Calculated properties

| formula | symmetry | case | theory | remark | result |
|---|---|---|---|---|---|
| beta-SnB4O7 | - | Sb-on-Sn substitution (Sb_Sn), in the growth regime where the defect forms most readily | r2SCAN with HSE06 band edges | further charges may be stable | ΔEf(q = +1) with the Fermi energy at the VBM -0.94 eV; ΔEf(q = 0) with the Fermi energy at the VBM 2.31 eV; ΔEf(q = -1) with the Fermi energy at the VBM 6.42 eV |
| alpha-FeP4 | P2_1/c, #14 | Si-on-P substitution (Si_P), Wyckoff site 4e at 0.49, 0.22, 0.97, growth conditions giving the lowest defect formation energy | r2SCAN with HSE06 band edges | - | ΔEf(q = 0) with the Fermi energy at the VBM 0.66 eV; ΔEf(q = -1) with the Fermi energy at the VBM 1.45 eV |
| Zn2Si2SbAs3 | C2 | C on As's site, site 2b at 0 0.76 0.5, in the growth that favours it most | r2SCAN with HSE06 band edges | - | ΔEf(q = 0) with the Fermi energy at the VBM 2.35 eV; ΔEf(q = -1) with the Fermi energy at the VBM 2.38 eV |
| zinc-blende AlP | F-43m, #216 | Al self-interstitial (Al_i), in the growth regime where the defect forms most readily | r2SCAN with HSE06 band edges | - | ΔEf(q = +3) with the Fermi energy at the VBM -0.81 eV; ΔEf(q = +1) with the Fermi energy at the VBM 1.92 eV; ΔEf(q = 0) with the Fermi energy at the VBM 4.16 eV |
| Ra2B5O9I | Pnn2, #34 | O vacancy (V_O), growth environment most conducive to this defect, lattice site 4c (0.23, 0.3, 0.05) | r2SCAN with HSE06 band edges | further charges may be stable | ΔEf(q = +2) with the Fermi energy at the VBM -3.82 eV; ΔEf(q = +1) with the Fermi energy at the VBM -0.59 eV; ΔEf(q = 0) with the Fermi energy at the VBM 2.44 eV |
| ZnO | - | Ag-on-Zn substitution (Ag_Zn), in the growth regime where the defect forms most readily | r2SCAN with HSE06 band edges | further charges may be stable | ΔEf(q = 0) with the Fermi energy at the VBM 2.09 eV; ΔEf(q = -1) with the Fermi energy at the VBM 3.53 eV |
| Ag4CdSi2S7 | Cc | Co on Cd's site, in the growth that favours it most | r2SCAN with HSE06 band edges | further charges may be stable | ΔEf(q = +1) with the Fermi energy at the VBM 0.39 eV; ΔEf(q = 0) with the Fermi energy at the VBM 0.13 eV; ΔEf(q = -1) with the Fermi energy at the VBM 1.98 eV |
| Zn2CdS3 | Cc, #9 | Al-on-Zn substitution (Al_Zn), 4a site (0.0, 0.42, 0.0), most favorable growth conditions for the defect | r2SCAN with HSE06 band edges | - | ΔEf(q = +1) with the Fermi energy at the VBM -1.87 eV; ΔEf(q = 0) with the Fermi energy at the VBM 0.92 eV |
| Hf2TeS6 | C2/m, #12 | Te vacancy (V_Te), in the growth regime where the defect forms most readily | r2SCAN+rVV10 with HSE06 band edges | - | ΔEf(q = -4) with the Fermi energy at the VBM 5.64 eV |
| α-GeTe | - | Ge vacancy (V_Ge), in the growth regime where the defect forms most readily | r2SCAN+rVV10 with HSE06 band edges | - | ΔEf(q = 0) with the Fermi energy at the VBM 0.03 eV; ΔEf(q = -1) with the Fermi energy at the VBM 0.03 eV; ΔEf(q = -2) with the Fermi energy at the VBM 0.03 eV |
| Zn3SeS2 | Cc, #9 | Se-on-S antisite defect (Se_S), 4a site (0.39, 0.25, 0.63), most favorable growth conditions for the defect | r2SCAN with HSE06 band edges | - | ΔEf(q = 0) with the Fermi energy at the VBM -0.01 eV |
| NaBS2 | R-3c | Cl on S's site, site 18e at 0.24 0 0.25, in the growth that favours it most | r2SCAN with HSE06 band edges | further charges may be stable | ΔEf(q = +1) with the Fermi energy at the VBM 0.00 eV; ΔEf(q = 0) with the Fermi energy at the VBM 2.29 eV; ΔEf(q = -1) with the Fermi energy at the VBM 5.85 eV |
| alpha-SrCN2 | - | Li interstitial defect (Li_i), in the growth regime where the defect forms most readily | r2SCAN with HSE06 band edges | - | ΔEf(q = +1) with the Fermi energy at the VBM -2.79 eV |
| MgZn2(AsO4)2 | P21/c | Mg vacancy, in the growth that favours it most | r2SCAN with HSE06 band edges | further charges may be stable | ΔEf(q = +1) with the Fermi energy at the VBM 3.94 eV; ΔEf(q = 0) with the Fermi energy at the VBM 5.03 eV; ΔEf(q = -1) with the Fermi energy at the VBM 6.25 eV; ΔEf(q = -2) with the Fermi energy at the VBM 8.57 eV |
| alpha-NbO2 | I41/a | Nb vacancy, site 16f at 0.13 0.38 0.22, in the growth that favours it most | r2SCAN with HSE06 band edges | further charges may be stable; The perfect crystal gains by a distortion that a defect or a carrier set off in another calculation, so it is probably unstable at 0 K, and these numbers are for the undistorted form | ΔEf(q = -1) with the Fermi energy at the VBM 2.47 eV |
| Sn2P2Se6 | P2_1/c, #14 | P vacancy (V_P), in the growth regime where the defect forms most readily | r2SCAN+rVV10 with HSE06 band edges | further charges may be stable | ΔEf(q = +3) with the Fermi energy at the VBM 1.20 eV; ΔEf(q = +2) with the Fermi energy at the VBM 1.08 eV; ΔEf(q = +1) with the Fermi energy at the VBM 0.80 eV; ΔEf(q = -1) with the Fermi energy at the VBM 2.40 eV |
| Sr2MgMoO6 | I4/m | Sr on Mg's site, in the growth that favours it most | r2SCAN with HSE06 band edges | - | ΔEf(q = +1) with the Fermi energy at the VBM 1.37 eV; ΔEf(q = 0) with the Fermi energy at the VBM 2.35 eV |
| Cu2GeS3 | Imm2, #44 | N-on-S substitution (N_S), 2b lattice site, (x, y, z) = (0, 0.5, 0.26), growth limit where this defect forms most easily | r2SCAN with HSE06 band edges | - | ΔEf(q = 0) with the Fermi energy at the VBM 2.48 eV; ΔEf(q = -1) with the Fermi energy at the VBM 2.52 eV |
| AgAlTe2 | I-42d | Sb on Te's site, in the growth that favours it most | r2SCAN+rVV10 with HSE06 band edges | - | ΔEf(q = +2) with the Fermi energy at the VBM 1.69 eV; ΔEf(q = +1) with the Fermi energy at the VBM 1.16 eV; ΔEf(q = 0) with the Fermi energy at the VBM 0.94 eV; ΔEf(q = -1) with the Fermi energy at the VBM 1.68 eV |
| parascandolaite (MgKF3) | - | Ba-on-K substitution (Ba_K), in the growth regime where the defect forms most readily | r2SCAN with HSE06 band edges | further charges may be stable | ΔEf(q = +1) with the Fermi energy at the VBM -7.00 eV |
| HfAg2F6 | P-62m, #189 | S-on-F substitution (S_F), 3g (0.66, 0, 0.5), in the defect's most favourable growth limit | r2SCAN with HSE06 band edges | - | ΔEf(q = 0) with the Fermi energy at the VBM 3.27 eV; ΔEf(q = -1) with the Fermi energy at the VBM 5.81 eV |
| WYN3 | P2_1/m, #11 | H interstitial defect (H_i), in the growth regime where the defect forms most readily | r2SCAN with HSE06 band edges | - | ΔEf(q = +1) with the Fermi energy at the VBM -0.99 eV; ΔEf(q = 0) with the Fermi energy at the VBM 1.37 eV; ΔEf(q = -1) with the Fermi energy at the VBM 3.74 eV |
| anorthite (CaAl2Si2O8) | P-1 | Al on Ca's site, site 2i at 0.19 0.08 0.08, in the growth that favours it most | r2SCAN with HSE06 band edges | - | ΔEf(q = +1) with the Fermi energy at the VBM -1.19 eV; ΔEf(q = 0) with the Fermi energy at the VBM 3.90 eV; ΔEf(q = -1) with the Fermi energy at the VBM 9.17 eV |
| In2 O6 Te1 | P321 | Nd atom occupying an In lattice site, 3e site, x = 0.37, y = 0, z = 0, in the growth limit that most favours the defect | r2SCAN with HSE06 band edges | - | ΔEf(q = 0) with the Fermi energy at the VBM 0.24 eV |